DFT results

At the r2SCAN+rVV10 shifted to the HSE06 gap level, Ta4OTe9I4 (C2/c) shows a calculated blueshift of the absorption onset from the bandgap of 0.32 eV, an optical absorption coefficient for vertical transitions at a wavelength of 589 nm of 11 per μm and a theoretical maximum power conversion efficiency of a 0.5 μm thick solar cell from direct absorption of 27.1 %.